Simulation summary

Al7Ag (R-3m) by r2SCAN → unscreened free-carrier plasma energy ħω_p 8.94 eV, lowest principal unscreened plasma frequency 8.35 eV, lowest bulk plasmon energy 15.48 eV, plasmonic figure of merit −ε′/ε″ at 633 nm 1.7, total solar absorptance of an opaque surface 12 %, light transmittance τv of a 10 nm layer 9 %
Ga2SrBaGe2 (P6_3/mmc) by r2SCAN → avg. Bader charge (Ba) 1.20 e, avg. Bader charge (Sr) 1.35 e, avg. Bader charge (Ga) -0.33 e, avg. Bader charge (Ge) -0.95 e
TbBO3 (terbium orthoborate) (Ama2) by r2SCAN → conduction-band effective mass 0.54 m0
BaPtSbO6 (P312) by HSE06 → maximum absolute site-projected moment within Pt spheres 0.34 μ_B, maximum absolute site-projected moment within O spheres 0.20 μ_B
tetragonal double perovskite strontium iron niobate by r2SCAN+rVV10 (remark: not the ground state) → highest spin magnetic moment among all atomic sites 4.126 μ_B
SbO5As (C2/c), holes by r2SCAN + spin-orbit coupling → Seebeck coefficient at 300 K and a carrier concentration of 1e+18 cm⁻³ 740 μV K⁻¹, Seebeck coefficient at 300 K and a carrier concentration of 1e+19 cm⁻³ 542 μV K⁻¹, Seebeck coefficient at 300 K and a carrier concentration of 1e+20 cm⁻³ 346 μV K⁻¹, Seebeck coefficient at 300 K and a carrier concentration of 1e+21 cm⁻³ 157 μV K⁻¹
Sc2CI2 (P-3m1), (0001) biaxial strain, ε = -1% by HSE06+D3 → lattice parameter along the a axis 3.596 Å, unit-cell parameter c 10.23 Å, calculated density 5.158 g/cm³, mean nearest-neighbour distance 2.601 Å, minimum distance from Sc to its nearest neighbors 2.389 Å, d_max from Sc to its first coordination shell 2.389 Å
Ag2BeSiSe4 (I-4) by r2SCAN → longitudinal e_max 0.25 C/m², absolute value of the hydrostatic piezoelectric modulus dh 0.0 pC/N, largest longitudinal piezoelectric voltage constant 73.7 mV m/N, maximum k_t² 0.7 %, max. e31,f (clamped film) 0.36 C/m², maximum piezoelectric energy-harvesting figure of merit (FOM) 1.6 GPa